DFT results

Compound; Space group; Functional; Remark; Result
As₃OTaY₂; Immm; r²SCAN; -; "cell volume (Z = 2) 297.3 Å³; volume per atom 21.24 Å³"
2H-LiSe₂Ta; -; r²SCAN; -; "cell volume (Z = 2) 144.2 Å³; volume per atom 18.02 Å³"
barium indium niobate (Ba₂InNbO₆); Fm3̄m; HSE06; -; "cell volume 568.4 Å³; number of atoms in the cell 40"
Al₅IrTi; P4/mmm; r²SCAN; -; "cell volume 113.1 Å³; number of atoms in the cell 7"
Mg3RhCu2; P4/mmm; r²SCAN+SOC; -; "cell volume 90.26 Å³; number of atoms in the cell 6"
HgTe₄Zn₃; Pmn2₁; r²SCAN; -; "cell volume 481.4 Å³; number of formula units Z 2; volume per atom 30.09 Å³"
GeSi5C2; R3m; GFN1-xTB (tight binding); doubtful: it relaxed to a cell whose proportions differ from the given one's by over 8%; "cell volume (hexagonal axes) 395.5 Å³; number of formula units Z 3; volume per atom 16.48 Å³"
HgLaPd; P6̄2m; r²SCAN; -; cell volume (Z = 3) 214.0 Å³
AgScZn₂; Fm3̄m; rSCAN; -; "cell volume 262.0 Å³; number of formula units Z 4"
BaIrP₂Rh; I4̄m2; GGA-PBEsol; -; "cell volume 192.8 Å³; number of atoms in the cell 10"
Ba8Ir4Cu3Au; R3m; PET-OMat-S (machine-learned potential); -; "cell volume (hexagonal axes) 1776 Å³; number of formula units Z 3"
Bi₂GeSb₂SnTe₈; C2/m; PET-MAD-S 1.6 (machine-learned potential); -; "cell volume 886.0 Å³; number of atoms in the cell 28"
HgPbSe₆Sn₄; C2/m; PET-MAD-S 1.6 (machine-learned potential); -; cell volume (24 atoms) 649.6 Å³
Ba4CuZn; P4/mmm; optPBE-vdW; -; "cell volume 249.7 Å³; number of atoms in the cell 6"
BaHfO₆PbZr; Pmmm; MACE-MPA-0 (machine-learned potential); -; "cell volume 149.0 Å³; number of formula units Z 1"
Si₅Te₆; R3̄m; r²SCAN+D4; -; "cell volume (hexagonal axes) 825.7 Å³; number of atoms in the cell 33"
InNbO₂S₂; Cmmm; PET-MAD-S 1.6 (machine-learned potential); -; "cell volume 198.3 Å³; number of formula units Z 2"
YbAuIn4; Cmcm; r²SCAN; -; "cell volume 579.8 Å³; number of formula units Z 4"
Ag₃CuRu₄; R3̄m; PET-OMAD-S (machine-learned potential); -; "cell volume (hexagonal axes) 342.9 Å³; number of atoms in the cell 24; volume per atom 14.29 Å³"
barium cobaltite (BaCoO₃); C2; r²SCAN+U; -; "cell volume 382.5 Å³; number of atoms in the cell 30"
GeH₂O₄Sr; I4̄2d; r²SCAN; -; cell volume (32 atoms) 361.0 Å³
Co₃Ir; Pmm2; SevenNet-0 (machine-learned potential); -; "cell volume (4 atoms) 46.86 Å³; volume per atom 11.71 Å³"
CuGaO₆Te; P4₂nm; r²SCAN+U; -; cell volume (Z = 2) 185.9 Å³
pentasodium aluminate (Na₅AlO₄); Pbca; r²SCAN; -; "cell volume 1054 Å³; number of atoms in the cell 80"